DFT results

MS2 gives Sr₂CaNAs (P4/mmm) a unit cell volume (5 atoms) of 123.5 Å³. r2SCAN+D3(BJ)-ATM gives Y₃ScAl₄ (P4/mmm) a unit cell volume (8 atoms) of 176.1 Å³ and a volume per atom of 22.01 Å³.